| crystal | space group | functional | result |
|---|---|---|---|
| lithium uranium osmium oxide (LiUOsO₆) | #163 | DFT (r2SCAN) | unit cell volume 207.0 Å³; number of formula units Z 2 |
| cobalt nickel germanide (CoNiGe₂) | #26 | DFT (LDA) | unit cell volume (8 atoms) 100.2 Å³ |
| intermetallic MgZnPt₆ | #225 | PET-OMAD-S (machine-learned potential) | unit cell volume 472.1 Å³; number of formula units Z 4 |
| Sr6Co2C6P5N | Pm | DFT (PBEsol) | unit cell volume (Z = 1) 408.9 Å³ |
| intermetallic Ti₄FeNi₃ | #123 | SevenNet-0 (machine-learned potential) | unit cell volume 107.4 Å³; number of formula units Z 1 |
| lithium zirconium fluoride (Li₂ZrF₆) | #162 | SevenNet-l3i5+D3(BJ) (machine-learned potential) | unit cell volume (Z = 1) 101.5 Å³; volume per atom 11.28 Å³ |
| hafnium tantalum telluride (HfTaTe₆) | #6 | r2SCAN+rVV10 | unit cell volume 224.9 Å³; number of atoms in the cell 8; volume per atom 28.11 Å³ |
| ThRu2Be3 | P6/mmm | DFT (r2SCAN) | unit cell volume 85.08 Å³; number of formula units Z 1 |